DFT results

formula	space group	system	functional	E_f (unrelaxed) [eV]	total magnetic moment change ΔM [μB]
tetragonal BaCu₂O₂	I4₁/amd, #141	neutral O vacancy (V_{O}), O-rich	r2SCAN meta-GGA	4.83	0.0
triclinic ordered GeSe₀.₈₇₅S₀.₁₂₅	P1̄, #2	neutral Se vacancy (V_{Se}), site 2i at 0.36 0.34 0.35, Se-rich	r²SCAN+rVV10	2.88	0.0